Computed values

Compound	Symmetry	Method	Result
C24H26Br2Si2	P-1	r2SCAN+rVV10	elastic stiffness constant C44 4.1 GPa; elastic stiffness constant C55 4.7 GPa; elastic stiffness constant C66 6.8 GPa; elastic stiffness constant C14 -0.8 GPa; elastic stiffness constant C15 -4.3 GPa; elastic stiffness constant C16 4.1 GPa
Cl1 Cs1 H1 I1	Pm	r2SCAN+rVV10	effective hole mass parallel to b 0.71 mₑ; effective hole mass parallel to a 2.9 mₑ